DFT results

compound & space group & method & result \\
\hline
CuAl2-type Ta$_{2}$Ni & - & DFT-r2SCAN & unit cell volume (Z = 4) 185.4 Å³ \\
NbV$_{2}$W$_{3}$Mo$_{6}$ & Cmmm, orthorhombic & DFT-PBEsol & unit cell volume 364.8 Å³; number of formula units Z 2; volume per atom 15.20 Å³ \\
Zr$_{5}$Ta & P-62m, hexagonal & PET-OMAD-S (machine-learned potential) & unit cell volume 129.2 Å³; number of atoms in the cell 6 \\
NaCl-type BaTe & - & DFT-r2SCAN & unit cell volume (8 atoms) 352.2 Å³ \\